Calculated properties

DFT-PBEsol run on Sr5Bi3 (P63/mcm) finished: conventional cell volume (Z = 2) = 593.6 Å³, volume per atom = 37.10 Å³
r2SCAN+rVV10 run on InNbO2F2 (Pca21) finished: unit cell volume (24 atoms) = 369.8 Å³
r2SCAN+rVV10 run on Rb3PmTb2Se6 (C2/m, #12) finished: cell volume (24 atoms) = 738.0 Å³
DFT-PBEsol run on rocksalt ZnTe (Fm-3m, #225) (remark: doubtful) finished: unit cell volume = 181.5 Å³, number of atoms in the cell = 8, volume per atom = 22.69 Å³
r2SCAN+rVV10 run on ThNiSi (I41md) finished: unit cell volume = 230.9 Å³, number of atoms in the cell = 12
DFT-r2SCAN run on NbRh2Zn (I4/mmm, #139) finished: unit cell volume = 116.6 Å³, number of atoms in the cell = 8
r2SCAN+D3(BJ) run on ScRhPtSn (I-4m2, #119) finished: conventional cell volume (Z = 2) = 132.7 Å³
DFT-r2SCAN run on AcBiV2O8 (I-4m2, #119) finished: conventional cell volume = 368.4 Å³, number of formula units Z = 2